First-principles data

Ag6Ni3Sb2 (No. 12) by PET-OMat-S (machine-learned potential) → conventional cell volume (22 atoms) 370.4 Å³, volume per atom 16.83 Å³
GdAuIn (P-62m) by r2SCAN → volume of the conventional unit cell (Z = 3) 209.5 Å³
AlFeMnMo (No. 216) by PBEsol → volume of the conventional unit cell 195.5 Å³, number of formula units Z 4, volume per atom 12.22 Å³
ScIn3O6 (P-3m1) by PBEsol → unit cell volume (10 atoms) 130.4 Å³
KCsPH (No. 156) by PBEsol → unit cell volume (Z = 1) 121.2 Å³, volume per atom 30.29 Å³
WSbO4 (No. 30) by PBEsol (remark: doubtful: two programs disagree under PBEsol) → cell volume V (12 atoms) 171.8 Å³
RuAgCu2 (Pmm2) by r²SCAN+SOC → unit cell volume 54.45 Å³, number of formula units Z 1
Pb10O13B3I3 (No. 9) by r2SCAN → unit-cell volume 2392 Å³, number of formula units Z 4
Pt2RhTi3 (No. 123) by PBEsol → volume of the conventional unit cell 88.83 Å³, number of atoms in the cell 6
AlTi2C MAX phase by SevenNet-0 (machine-learned potential) → volume of the unit cell (Z = 2) 111.7 Å³
C26H8I2F14N2O4 (No. 2) by rVV10 → unit cell volume 650.7 Å³, number of formula units Z 1
SnSi7 (No. 6) by GFN1-xTB (tight binding) → unit cell volume 183.7 Å³, number of atoms in the cell 8
In3Se4 (No. 166) by r²SCAN+rVV10 → cell volume V (hexagonal axes) 602.1 Å³, number of formula units Z 3
In2Al6N (No. 225) by PBEsol → cell volume (Z = 4) 604.5 Å³
CdAuAgSiS4 (No. 82) by LDA → volume of the conventional unit cell 336.8 Å³, number of atoms in the cell 16
ferroelectric lithium niobate by PBE → unit cell volume (hexagonal axes, 30 atoms) 326.1 Å³, volume per atom 10.87 Å³
PtS (P42/mmc) by r2SCAN → unit cell volume (Z = 2) 74.69 Å³
KBeP (P-6m2) by LAK → unit cell volume 62.34 Å³, number of formula units Z 1
tetragonal SrHfO3 (I4/mcm) by MACE-MPA-0+D3(BJ) (machine-learned potential) → unit cell volume (20 atoms) 274.0 Å³, volume per atom 13.70 Å³
AuLaTe2 (No. 57) by r²SCAN+rVV10 → cell volume 466.9 Å³, number of atoms in the cell 16, volume per atom 29.18 Å³
SiGe (No. 9) by GFN1-xTB (tight binding) → volume of the unit cell 739.6 Å³, number of formula units Z 16
TaVSe4 (P2/m) by rev-vdW-DF2 → conventional cell volume (6 atoms) 126.4 Å³
AgRu2W (No. 40) by PBEsol → unit cell volume 231.5 Å³, number of atoms in the cell 16
In2Ga3AlAs6 (P3m1) by LDA → cell volume 288.2 Å³, number of formula units Z 1